Calculated properties

DFT (PBEsol) run on orthorhombic CN3Ta4 in Cmmm finished: unit cell volume = 170.6 Å³, number of atoms in the cell = 16
PBEsol+D3(BJ) run on rhombohedral gallium monosulfide (GaS) in R3m finished: unit cell volume (hexagonal axes, Z = 6) = 242.1 Å³, volume per atom = 20.18 Å³
DFT-LDA run on orthorhombic FeMn3NbTi in Cmc21 finished: unit cell volume (24 atoms) = 288.6 Å³, volume per atom = 12.03 Å³
DFT (PBEsol) run on tetragonal N2TaW in P4/mmm finished: unit cell volume (4 atoms) = 41.00 Å³
r2SCAN meta-GGA run on rhombohedral Co4CuHg3S8 in R-3m finished: unit cell volume (hexagonal axes) = 846.2 Å³, number of formula units Z = 3, volume per atom = 17.63 Å³
r2SCAN+rVV10 run on triclinic C24H18N6 in P-1 finished: unit cell volume = 459.2 Å³, number of formula units Z = 1
r2SCAN meta-GGA run on sinhalite (AlBMgO4) finished: unit cell volume = 241.4 Å³, number of formula units Z = 4
r2SCAN meta-GGA run on orthorhombic F5Li2Tl in Cmcm finished: unit cell volume (Z = 4) = 427.8 Å³